Calculated properties

SrCaMgAs2 [Cmc21] / r2SCAN and r2SCAN+rVV10 (remark: signs depend on the cell's orientation) / electronic contribution to the electro-optic coefficient r23: -0.72 pm/V / electronic contribution to the electro-optic coefficient r42: -0.72 pm/V / electronic contribution to the electro-optic coefficient r33: 0.72 pm/V / electronic contribution to the electro-optic coefficient r51: 0.59 pm/V / electronic contribution to the electro-optic coefficient r13: 0.59 pm/V
CsNa3P4O12·4H2O [Imm2] / r2SCAN meta-GGA (remark: signs depend on the cell's orientation) / electronic contribution to the electro-optic coefficient r13: -0.48 pm/V / electronic contribution to the electro-optic coefficient r42: 0.32 pm/V / electronic contribution to the electro-optic coefficient r51: -0.49 pm/V / electronic contribution to the electro-optic coefficient r23: 0.31 pm/V / electronic contribution to the electro-optic coefficient r33: -0.08 pm/V
MgAl2Te4 [I-42m] / r2SCAN and r2SCAN+rVV10 (remark: signs depend on the cell's orientation) / electronic contribution to the electro-optic coefficient r63: 1.83 pm/V / electronic contribution to the electro-optic coefficient r41: 1.94 pm/V
cadmium telluromolybdate [P-421m] / r2SCAN and r2SCAN+rVV10 (remark: signs depend on the cell's orientation) / electronic contribution to the electro-optic coefficient r41: -1.20 pm/V / electronic contribution to the electro-optic coefficient r63: -0.97 pm/V
BiGaTe [Pm] / r2SCAN and r2SCAN+rVV10 (remark: signs depend on the cell's orientation) / electronic contribution to the electro-optic coefficient r33: -0.64 pm/V / electronic contribution to the electro-optic coefficient r11: -2.00 pm/V / electronic contribution to the electro-optic coefficient r62: 1.77 pm/V / electronic contribution to the electro-optic coefficient r21: 1.31 pm/V / electronic contribution to the electro-optic coefficient r51: -0.88 pm/V / electronic contribution to the electro-optic coefficient r53: 0.40 pm/V
smirnite (Bi2O2(TeO3)) / r2SCAN and r2SCAN+rVV10 (remark: signs depend on the cell's orientation) / electronic contribution to the electro-optic coefficient r13: 0.53 pm/V / electronic contribution to the electro-optic coefficient r42: -0.53 pm/V / electronic contribution to the electro-optic coefficient r51: 0.50 pm/V / electronic contribution to the electro-optic coefficient r33: -0.89 pm/V / electronic contribution to the electro-optic coefficient r23: -0.55 pm/V
half-Heusler TiPdSn [F-43m] / r2SCAN meta-GGA (remark: signs depend on the cell's orientation) / electronic contribution to the electro-optic coefficient r41: -0.25 pm/V
Bi6TiV2O16 [C2] / r2SCAN meta-GGA (remark: signs depend on the cell's orientation) / electronic contribution to the electro-optic coefficient r32: 0.09 pm/V / electronic contribution to the electro-optic coefficient r43: 0.09 pm/V / electronic contribution to the electro-optic coefficient r61: 0.26 pm/V / electronic contribution to the electro-optic coefficient r22: 0.56 pm/V / electronic contribution to the electro-optic coefficient r63: -0.02 pm/V / electronic contribution to the electro-optic coefficient r12: 0.26 pm/V
RbCd(NO2)3 [R3] / r2SCAN meta-GGA (remark: signs depend on the cell's orientation) / electronic contribution to the electro-optic coefficient r33: 3.84 pm/V / electronic contribution to the electro-optic coefficient r13: 1.36 pm/V / electronic contribution to the electro-optic coefficient r51: 1.36 pm/V / electronic contribution to the electro-optic coefficient r41: 0.00 pm/V / electronic contribution to the electro-optic coefficient r11: -0.15 pm/V / electronic contribution to the electro-optic coefficient r22: 0.16 pm/V
kilchoanite (tricalcium disilicate) / r2SCAN meta-GGA (remark: signs depend on the cell's orientation) / electronic contribution to the electro-optic coefficient r33: -0.24 pm/V / electronic contribution to the electro-optic coefficient r23: 0.09 pm/V / electronic contribution to the electro-optic coefficient r42: 0.09 pm/V / electronic contribution to the electro-optic coefficient r13: 0.08 pm/V / electronic contribution to the electro-optic coefficient r51: 0.08 pm/V
MgIn2HfO6 [R3] / r2SCAN meta-GGA (remark: signs depend on the cell's orientation) / electronic contribution to the electro-optic coefficient r33: 0.37 pm/V / electronic contribution to the electro-optic coefficient r13: -0.05 pm/V / electronic contribution to the electro-optic coefficient r11: -0.43 pm/V / electronic contribution to the electro-optic coefficient r51: -0.05 pm/V / electronic contribution to the electro-optic coefficient r41: 0.00 pm/V / electronic contribution to the electro-optic coefficient r22: -0.39 pm/V
aluminum arsenate [I-4] / r2SCAN meta-GGA (remark: signs depend on the cell's orientation) / electronic contribution to the electro-optic coefficient r63: -0.78 pm/V / electronic contribution to the electro-optic coefficient r41: -0.77 pm/V / electronic contribution to the electro-optic coefficient r13: -0.29 pm/V / electronic contribution to the electro-optic coefficient r51: -0.29 pm/V